formula; space group; functional; remark; result
cesium cadmium rhodium fluoride CsCdRhF6; Imma; r2SCAN; -; "energy above hull (E_hull) 1 meV atom⁻¹; cohesive energy (E_coh) 3.73 eV/atom; crystallographic density Dx 4.84 g/cm^3"
samarium copper antimonide Sm3Cu3Sb4; I-43d; r2SCAN; 4f levels left out; "energy above hull (E_hull) 0.0 meV atom⁻¹; crystallographic density Dx 8.31 g/cm^3; energy of formation including the spin-orbit interaction -0.878 eV/atom"
Bi3PSe3; P21/m; r2SCAN+rVV10; -; "energy above hull (E_hull) 69 meV atom⁻¹; cohesive energy (E_coh) 3.00 eV/atom; crystallographic density Dx 7.29 g/cm^3; energy of formation including the spin-orbit interaction -0.147 eV/atom"
potassium titanium chloride K3TiCl7; Cm; r2SCAN+rVV10; -; "energy above hull (E_hull) 76 meV atom⁻¹; cohesive energy (E_coh) 3.63 eV/atom; crystallographic density Dx 2.20 g/cm^3"
francium europium oxide FrEuO2; P63/mmc; r2SCAN; -; "energy above hull (E_hull) 0.0 meV atom⁻¹; crystallographic density Dx 8.40 g/cm^3; energy of formation including the spin-orbit interaction -2.400 eV/atom"
LaYH2I4; P-6m2; r2SCAN+rVV10; -; "energy above hull (E_hull) 13 meV atom⁻¹; cohesive energy (E_coh) 3.82 eV/atom; crystallographic density Dx 5.42 g/cm^3; energy of formation including the spin-orbit interaction -1.430 eV/atom"
strontium zinc fluoride Sr2ZnF6; P21/c; r2SCAN; -; "energy above hull (E_hull) 50 meV atom⁻¹; cohesive energy (E_coh) 4.79 eV/atom; crystallographic density Dx 4.42 g/cm^3"
strontium chromium iridium oxide SrCrIrO6; P312; r2SCAN; -; "energy above hull (E_hull) 193 meV atom⁻¹; cohesive energy (E_coh) 5.10 eV/atom; crystallographic density Dx 5.90 g/cm^3; energy of formation including the spin-orbit interaction -1.835 eV/atom"
Ba6BiSb2P; P21/c; r2SCAN+rVV10; -; "energy above hull (E_hull) 67 meV atom⁻¹; cohesive energy (E_coh) 3.70 eV/atom; crystallographic density Dx 4.79 g/cm^3; energy of formation including the spin-orbit interaction -1.195 eV/atom"
C17H14ClIO2S; P-1; r2SCAN+rVV10; -; "energy above hull (E_hull) 216 meV atom⁻¹; cohesive energy (E_coh) 4.96 eV/atom; crystallographic density Dx 1.90 g/cm^3; energy of formation including the spin-orbit interaction -0.089 eV/atom"
Zn3Ni4Sb2O12; C2/c; r2SCAN+U; -; "energy above hull (E_hull) 0.0 meV atom⁻¹; crystallographic density Dx 6.19 g/cm^3; energy of formation including the spin-orbit interaction -1.547 eV/atom"
uranium cobalt hydride UCoH6; R-3m; r2SCAN; -; "energy above hull (E_hull) 0.0 meV atom⁻¹; cohesive energy (E_coh) 3.31 eV/atom; crystallographic density Dx 8.11 g/cm^3; energy of formation including the spin-orbit interaction -0.274 eV/atom"
VP2O7; P21/c; r2SCAN+U; -; "energy above hull (E_hull) 0.0 meV atom⁻¹; crystallographic density Dx 2.93 g/cm^3"
β-PbAlO(BO3); -; r2SCAN; -; "energy above hull (E_hull) 0.0 meV atom⁻¹; cohesive energy (E_coh) 5.96 eV/atom; crystallographic density Dx 6.23 g/cm^3; energy of formation including the spin-orbit interaction -2.494 eV/atom"
lithium silver bromide Li2AgBr3; Imm2; r2SCAN+rVV10; -; "energy above hull (E_hull) 35 meV atom⁻¹; cohesive energy (E_coh) 3.08 eV/atom; crystallographic density Dx 3.86 g/cm^3"
cesium calcium magnesium fluoride Cs4CaMg3F12; R-3m; r2SCAN; -; "energy above hull (E_hull) 0.0 meV atom⁻¹; cohesive energy (E_coh) 4.60 eV/atom; crystallographic density Dx 4.32 g/cm^3"